Simulation summary

[r2SCAN+rVV10] Cs₄K₃NaCl₈ [R3̄m]: volume = 34.2 Å³ per atom